Within r2SCAN with HSE06 band edges, Br on S's site in CoSbS (Pbca) (in the growth that favours it most) (remark: further charges may be stable) is found to have a formation energy with Fermi level at valence band top (charge +1) of 1.29 eV and a formation energy with Fermi level at valence band top (charge 0) of 2.27 eV.
A La atom occupying a Sr lattice site (La_Sr) in Sr3BN3 (P4/mmm) (Wyckoff position 1a at (0, 0, 0), chemical potentials most favourable to the defect) was studied in r2SCAN with HSE06 band edges (remark: further charges may be stable), where its formation energy with Fermi level at valence band top (charge +1) equals -0.98 eV.